Calculated properties

Q: What does HSE06 fit to orders give for La2Cu2O5 (Pbam) (transition: Néel)?
A: The mean-field Néel temperature by the fit to orders in HSE06 is 474 K, the Curie-Weiss temperature by the fit to orders in HSE06 is -501 K and the magnon bandwidth by the fit to orders in HSE06 is 247 meV.